First-principles data

With MACE-MPA-0 (machine-learned potential), we obtain for WSi (P213) a unit-cell volume (8 atoms) of 117.3 Å³.

Calculations on GaB₃Sb₄ (Amm2, no. 38) with PET-OMat-S (machine-learned potential) yield a unit-cell volume (16 atoms) of 337.7 Å³.

With PBEsol, we obtain for Co₂MnWP₂ (Pmn2₁, no. 31) a unit-cell volume (Z = 2) of 136.8 Å³ and a volume per atom of 11.40 Å³.

Calculations on HgMgZn4S4Se2 (Cm) with r²SCAN yield a volume of the conventional unit cell (Z = 2) of 530.4 Å³.